DFT results

1. La6AuGe2 [Immm]: DFT-r2SCAN magnetic moment per atom 0.03 μB/atom
2. corundum-type Mg4Ta2O9 [P-3c1]: r2SCAN+rVV10 magnetic moment per atom 0.00 μB/atom
3. 2H-CoBaO3 [P6_3/mmc]: r2SCAN+U (remark: the magnetic order is undecided) magnetic moment per atom 0.20 μB/atom
4. RhLiTe2 [P-3m1]: r2SCAN+rVV10 magnetic moment per atom 0.00 μB/atom
5. YBiO3 [R3c]: DFT-HSE06 magnetic moment per atom 0.00 μB/atom
6. ordered Mg0.5Zn0.5SiP2 [I-4]: LAK magnetic moment per atom 0.00 μB/atom
7. Ru10Sr11O33 [P-1]: DFT-r2SCAN magnetic moment per atom 0.00 μB/atom
8. BiSnLa4O [Cmcm]: r2SCAN+rVV10 magnetic moment per atom 0.30 μB/atom
9. SnTi3 [I4/mmm]: DFT-r2SCAN magnetic moment per atom 0.00 μB/atom
10. VTiSr2O6 [C2/m]: r2SCAN+U magnetic moment per atom 0.00 μB/atom
11. In2MgY3 [Cmmm]: DFT-r2SCAN magnetic moment per atom 0.00 μB/atom
12. Hg2CuSrF8 [P-1]: DFT-r2SCAN magnetic moment per atom 0.08 μB/atom
13. LaMnTiGe2 [I-4m2]: optB88-vdW magnetic moment per atom 0.33 μB/atom
14. FeMn3Ge2 [Amm2]: DFT-r2SCAN magnetic moment per atom 0.00 μB/atom
15. hexagonal InSc3 [P6_3/mmc]: HSE06+D3 magnetic moment per atom 0.46 μB/atom; vs measured: saturation moment per atom 0.038 μB (approximate)
16. CuCd2P2O8 [P-1], (001) surface, 13.0 Å slab: DFT (LDA) magnetic moment per atom 0.00 μB/atom
17. UInRbCl6 [P-31c]: r2SCAN+U magnetic moment per atom 0.22 μB/atom
18. CaBiNiO(PO4)2 [Pnma]: r2SCAN+U magnetic moment per atom 0.00 μB/atom
19. WMg3N4 [Pmn2_1]: DFT-r2SCAN magnetic moment per atom 0.00 μB/atom
20. SnNiCdSe4 [I-4], with the lattice vectors of CdZnSnSe4: DFT-HSE06 magnetic moment per atom 0.29 μB/atom
21. AlRe2 [I4/mmm]: DFT-r2SCAN magnetic moment per atom 0.00 μB/atom
22. NbInSrBaO6 [F-43m]: r2SCAN+rVV10 magnetic moment per atom 0.00 μB/atom
23. CrNi14Rh [Amm2]: DFT-r2SCAN magnetic moment per atom 0.81 μB/atom
24. Pd8Mn [I4/mmm], (110) biaxial strain, ε_∥ = -1.5%, ε_⊥ = 0: HSE12 magnetic moment per atom 0.81 μB/atom